Simulation summary

crystal & space group & theory & remark & magnetic moment [μB per formula unit] \\
\hline
C4 Co1 Li3 & Immm, orthorhombic & r²SCAN & - & 0.32 \\
Nb2 P1 Se2 & R-3m, rhombohedral & r²SCAN & the magnetic order is undecided & 0.19 \\
LiCl·H2O & Pmm2 & r2SCAN+rVV10 & - & 0.00 \\
Al1 As6 Ba11 Sb3 & Iba2, orthorhombic & r²SCAN & - & 0.00 \\
Ag2 Co2 Cu3 & R3m, rhombohedral & DFT-LDA & another spin order may be lower & 3.10 \\
Al4 Mo1 & Im-3m, cubic & r²SCAN & - & 0.00 \\
N2 Ni1 O6 & Pa-3, cubic & r2SCAN+U & the magnetic order is undecided & 2.00 \\
Co6 P3 W2 & Pmmn, orthorhombic & GGA-PBE & another spin order may be lower & 1.67 \\
Ba1 H6 V1 & R-3, rhombohedral & GAM & doubtful; another spin order may be lower & 1.01 \\
spinel GeSi2N4 & - & HSE & - & 0.00 \\
MnHfF6 & P-1 & GGA-PBEsol & - & 0.00 \\
Ca1 Cl5 Cs1 Zn1 & P-1, triclinic & r2SCAN+rVV10 & - & 0.00 \\
PbPoO3 & R3c & r²SCAN & - & 0.00 \\
Fe1 Ir1 Mo1 Ni1 & I-4m2, tetragonal & r²SCAN & - & 2.70 \\
C4 Ta3 Ti1 & Pm-3m, cubic & r²SCAN & - & 0.00 \\
I2 Sc2 Te1 & R-3m, rhombohedral & r2SCAN+D4 & - & 0.00 \\